Simulation summary

Crystal & Space group & Functional & Result \\
\hline
cubic SrF$_2$ & - & r2SCAN & temperature coefficient of the valence band edge at 300 K (fixed lattice) 1.26 meV/K; zero-point renormalization of the valence band maximum at fixed lattice parameters 467 meV; valence band edge shift at 300 K (fixed lattice) 689 meV \\
ordered Ga$_{1.5}$Al$_{0.5}$O$_3$ & R-3, rhombohedral & r2SCAN & temperature derivative of the conduction band minimum energy at 300 K without thermal expansion -0.24 meV/K; fixed-lattice zero-point renormalisation of the conduction band edge -186 meV; electron–phonon renormalisation of the conduction band minimum at 300 K with fixed lattice parameters -218 meV \\
PbSbO$_2$I & Cmcm, orthorhombic & r2SCAN & temperature coefficient of the valence band edge at 300 K (fixed lattice) 0.33 meV/K; zero-point renormalization of the valence band maximum at fixed lattice parameters 119 meV; valence band edge shift at 300 K (fixed lattice) 182 meV \\
Ca$_2$SnO$_4$ & Pbam, orthorhombic & r2SCAN & temperature derivative of the conduction band minimum energy at 300 K without thermal expansion -0.23 meV/K; fixed-lattice zero-point renormalisation of the conduction band edge -153 meV; electron–phonon renormalisation of the conduction band minimum at 300 K with fixed lattice parameters -187 meV \\
ordered InAs$_{0.25}$P$_{0.75}$ & P-43m, cubic & r2SCAN & temperature derivative of the conduction band minimum energy at 300 K without thermal expansion -0.11 meV/K; fixed-lattice zero-point renormalisation of the conduction band edge -16 meV; electron–phonon renormalisation of the conduction band minimum at 300 K with fixed lattice parameters -40 meV \\
AgMg$_2$InTe$_4$ & I-42m, tetragonal & r2SCAN & temperature derivative of the conduction band minimum energy at 300 K without thermal expansion -0.29 meV/K; fixed-lattice zero-point renormalisation of the conduction band edge -26 meV; electron–phonon renormalisation of the conduction band minimum at 300 K with fixed lattice parameters -98 meV \\
α-B & - & r2SCAN & temperature derivative of the conduction band minimum energy at 300 K without thermal expansion -0.19 meV/K; fixed-lattice zero-point renormalisation of the conduction band edge -156 meV; electron–phonon renormalisation of the conduction band minimum at 300 K with fixed lattice parameters -180 meV \\
rutile GeO$_2$ & P4$_2$/mnm, tetragonal & r2SCAN & temperature coefficient of the valence band edge at 300 K (fixed lattice) 0.17 meV/K; zero-point renormalization of the valence band maximum at fixed lattice parameters 227 meV; valence band edge shift at 300 K (fixed lattice) 248 meV \\
ordered Ga$_{0.25}$Al$_{0.75}$N & Cm, monoclinic & r2SCAN & temperature coefficient of the valence band edge at 300 K (fixed lattice) 0.18 meV/K; zero-point renormalization of the valence band maximum at fixed lattice parameters 177 meV; valence band edge shift at 300 K (fixed lattice) 205 meV \\
ordered CdTe$_{0.875}$Se$_{0.125}$ & F-43m, cubic & r2SCAN & temperature coefficient of the valence band edge at 300 K (fixed lattice) 0.17 meV/K; zero-point renormalization of the valence band maximum at fixed lattice parameters 24 meV; valence band edge shift at 300 K (fixed lattice) 63 meV \\
GaAlO$_3$ & R32, rhombohedral & r2SCAN & temperature derivative of the conduction band minimum energy at 300 K without thermal expansion -0.26 meV/K; fixed-lattice zero-point renormalisation of the conduction band edge -212 meV; electron–phonon renormalisation of the conduction band minimum at 300 K with fixed lattice parameters -247 meV \\
MgZn$_2$N$_2$ & P-3m1, trigonal & r2SCAN & temperature derivative of the conduction band minimum energy at 300 K without thermal expansion -0.11 meV/K; fixed-lattice zero-point renormalisation of the conduction band edge -58 meV; electron–phonon renormalisation of the conduction band minimum at 300 K with fixed lattice parameters -73 meV \\
wurtz-stannite Ag$_2$CdSnS$_4$ & - & r2SCAN & temperature coefficient of the valence band edge at 300 K (fixed lattice) -0.01 meV/K; zero-point renormalization of the valence band maximum at fixed lattice parameters 35 meV; valence band edge shift at 300 K (fixed lattice) 20 meV \\
ordered Ge$_{0.25}$Si$_{0.75}$ & P-4m2, tetragonal & r2SCAN & temperature derivative of the conduction band minimum energy at 300 K without thermal expansion -0.10 meV/K; fixed-lattice zero-point renormalisation of the conduction band edge -24 meV; electron–phonon renormalisation of the conduction band minimum at 300 K with fixed lattice parameters -42 meV \\
SrAl$_2$Se$_4$ & Cccm, orthorhombic & r2SCAN & temperature derivative of the conduction band minimum energy at 300 K without thermal expansion -0.26 meV/K; fixed-lattice zero-point renormalisation of the conduction band edge -58 meV; electron–phonon renormalisation of the conduction band minimum at 300 K with fixed lattice parameters -110 meV \\
Zn$_3$BeO$_4$ & Pmn2$_1$, orthorhombic & r2SCAN & temperature coefficient of the valence band edge at 300 K (fixed lattice) 0.20 meV/K; zero-point renormalization of the valence band maximum at fixed lattice parameters 201 meV; valence band edge shift at 300 K (fixed lattice) 230 meV \\